Computed values

DFT (PBEsol) gives Cu₂Y₂Sr₃O₅Se₂ (I4/mmm) (fixed Sr₃Sc₂Cu₂O₅Se₂ cell) an electron band mass of 0.26 m_0.
TM predicts that α-PbO2-type MgH₂ (uniaxially strained by +0.8% along [010]) has an electron band mass of 0.56 m_0.
DFT (r2SCAN) predicts that ScYGeO₅ (C2/c) has an electron band mass of 0.50 m_0.
r2SCAN+U predicts that MnInB₂O₆ (P-1) has an electron band mass of 8.60 m_0.
r2SCAN+rVV10 predicts that the lithium bismuth oxide LiBiO₂ (P4/nmm) has an electron band mass of 0.23 m_0.
DFT (r2SCAN) predicts that AgGe₂O₆As (C2/c) has an electron band mass of 1.40 m_0.
r2SCAN+rVV10 gives FrSbS₂ (C2/c) an electron band mass of 0.76 m_0.
DFT (r2SCAN) predicts that PtK₂Cl₄F₂ (I4/mmm) has an electron band mass of 0.94 m_0.
DFT (r2SCAN) gives the yttrium hafnium zirconium oxide Y₄Hf₂ZrO₁₂ (P1) (remark: doubtful) an electron band mass of 1.92 m_0.
DFT (LDA) predicts that Li₃HF₂ (C2/c) (remark: doubtful) has an electron band mass of 1.03 m_0.
DFT (r2SCAN) predicts that the praseodymium niobium oxide PrNb₃O₉ (P2₁/c) has an electron band mass of 1.60 m_0.
DFT (r2SCAN) gives K3Al2H9 (P63/mmc) an electron band mass of 0.58 m_0.
DFT (PBEsol) predicts that ordered Zn₀.₅Hg₀.₅GeO₃ (R3) has an electron band mass of 0.15 m_0.
r2SCAN+U gives the lanthanum cobalt gallium oxide La₂CoGaO₆ (R-3) an electron band mass of 1.10 m_0.
r2SCAN+rVV10 predicts that Rb5CuO2Te (P4/mmm) has an electron band mass of 0.86 m_0.
r2SCAN+rVV10 gives Ba₃AsP (P2₁/c) an electron band mass of 1.30 m_0.
DFT (r2SCAN) predicts that CsTlB₂H₈ (R-3m) has an electron band mass of 1.20 m_0.
r2SCAN+rVV10 predicts that C6H6N10O10 (P21/c) has an electron band mass of 7.50 m_0.
r2SCAN+rVV10 gives the lithium technetium bromide LiTc₂Br₈ (P1) an electron band mass of 5.20 m_0.
r2SCAN+U predicts that the strontium manganese hafnium oxide Sr₃MnHf₂O₉ (P-3m1) has an electron band mass of 2.60 m_0.
SCAN+rVV10 predicts that ordered RhSbSe₀.₂₅S₀.₇₅ (R3) has an electron band mass of 1.92 m_0.
TASK gives Zn₅MgS₂Se₄ (Cm) an electron band mass of 0.21 m_0.
r2SCAN+U gives the titanium vanadium oxide Ti₂V₄O₉ (P-3c1) an electron band mass of 9.50 m_0.
DFT (r2SCAN) predicts that TlAsO₄ (Cmcm) has an electron band mass of 0.29 m_0.
DFT (r2SCAN) predicts that ZrSrSi₂O₇ (C2) has an electron band mass of 3.90 m_0.
DFT (r2SCAN) gives the francium lead oxide Fr₂PbO₃ (Cmcm) an electron band mass of 0.38 m_0.
DFT (r2SCAN) predicts that the lithium barium erbium sulfide LiBaErS₃ (Cmcm) has an electron band mass of 0.48 m_0.
DFT (r2SCAN) predicts that BiLaSrBaO₆ (P222) has an electron band mass of 0.56 m_0.
r2SCAN+rVV10 predicts that the manganese tin sulfide MnSn₂S₃ (Pnma) has an electron band mass of 0.45 m_0.
LDA (VWN) gives ordered Rb₀.₅Na₀.₅InBr₂ (P2/m) an electron band mass of 0.38 m_0.
DFT (r2SCAN) gives the cesium niobium nitride CsNbN₂ (Fd-3m) an electron band mass of 0.43 m_0.
DFT (PBEsol) predicts that the copper manganese hafnium sulfide Cu₂MnHfS₄ (I-42m) (+1% (010) biaxial strain) has an electron band mass of 0.94 m_0.